BaGa4Ge3 [P4/mmm] was studied in DFT-r2SCAN, where its unscreened plasma energy of free electrons equals 6.01 eV, its least unscreened plasma energy over polarisations equals 2.48 eV, its lowest plasmon equals 12.95 eV, its plasmonic quality −ε1/ε2 at 633 nm equals 0.39 and its sunlight absorbed by an opaque piece equals 34 %.
Within DFT-r2SCAN, Y2Ir3AlSi4 [P-4m2] is found to have a unscreened plasma energy of free electrons of 4.44 eV, a least unscreened plasma energy over polarisations of 2.57 eV, a lowest plasmon of 19.03 eV, a plasmonic quality −ε1/ε2 at 633 nm of 0.28, a sunlight absorbed by an opaque piece of 42 % and a daylight through a 10 nm film of 37 %.